DFT results

## NiAs-type CrTe (P63/mmc)
CHGNet 0.3.0 (machine-learned potential) results
unit cell volume: 92.80 Å³
number of formula units Z: 2

## copper(II) oxide (P63/mmc, no. 194)
r²SCAN results
unit cell volume: 151.9 Å³
number of formula units Z: 6

## Ba2ZnV2O8 (P21/c)
revPBE results
unit cell volume (Z = 4): 857.5 Å³

## PtTe (R-3m, no. 166)
r2SCAN+rVV10 results
volume of the unit cell (hexagonal axes): 275.0 Å³
number of atoms in the cell: 12

## Pb2Zn5S4Se3 (R3m, no. 160)
PBEsol results
volume of the unit cell (hexagonal axes, Z = 3): 1007 Å³

## copper zinc tin sulfide (I-4, no. 82)
vdW-DF2 results
cell volume (Z = 2): 357.8 Å³

## cubic BaF2 (Fm-3m)
PBEsol results
remark: doubtful
unit cell volume (12 atoms): 230.5 Å³
volume per atom: 19.21 Å³

## ThTi2N4 (Pbcn, no. 60)
r²SCAN results
unit cell volume: 364.8 Å³
number of formula units Z: 4

## hafnium orthosilicate (Ima2, no. 46)
SevenNet-0 (machine-learned potential) results
unit-cell volume: 611.3 Å³
number of formula units Z: 4

## PtPdNi2Si2Ge2 (Pm)
MACE-MPA-0 (machine-learned potential) results
cell volume (8 atoms): 114.8 Å³
volume per atom: 14.35 Å³

## BaAu2SnSe4 (I222, no. 23)
HSE06 results
unit cell volume (Z = 2): 484.0 Å³

## Na2YBiO4 (P2/m)
OFR2 results
cell volume (Z = 1): 113.5 Å³

## AgSb2 (P21/c, no. 14)
PBEsol results
unit cell volume: 344.6 Å³
number of formula units Z: 4
volume per atom: 28.72 Å³

## RaSr2Se3 (P-3m1, no. 164)
PBEsol results
unit cell volume (6 atoms): 194.8 Å³
volume per atom: 32.46 Å³

## CaIrCoSi2 (I-4m2, no. 119)
vdW-DF2 results
cell volume V: 171.7 Å³
number of atoms in the cell: 10

## perovskite barium tin oxide
MACE-MPA-0 (machine-learned potential) results
unit-cell volume: 73.24 Å³
number of atoms in the cell: 5

## KPaPd2Sb2 (P-3m1)
r2SCAN+rVV10 results
unit-cell volume (Z = 1): 156.6 Å³
volume per atom: 26.10 Å³

## HfRuP (P-62m)
r²SCAN results
conventional cell volume: 134.0 Å³
number of atoms in the cell: 9

## Hf5Cr (Cmmm, no. 65)
vdW-DF3-opt1 results
unit-cell volume (12 atoms): 237.6 Å³

## indium(III) phosphide (R-3m, no. 166)
SevenNet-l3i5 (machine-learned potential) results
unit cell volume (hexagonal axes): 324.6 Å³
number of formula units Z: 6
volume per atom: 27.05 Å³

## Se2SiO6 (P21/c, no. 14)
LDA results
volume of the conventional unit cell (18 atoms): 221.8 Å³

## MnFe6Ge6 (P6/mmm, no. 191)
PET-OMat-S (machine-learned potential) results
conventional cell volume: 174.6 Å³
number of atoms in the cell: 13

## Nb4CN2 (I-4m2)
PET-OMat-S (machine-learned potential) results
cell volume (14 atoms): 174.0 Å³
volume per atom: 12.43 Å³

## LiY2Ga (Fm-3m)
PBEsol results
volume of the unit cell (16 atoms): 361.8 Å³